Within r2SCAN+rVV10, BaNd2Sc2O7 [P4_2/mnm, no. 136] is found to have a conventional cell volume (Z = 4) of 678.7 Å³.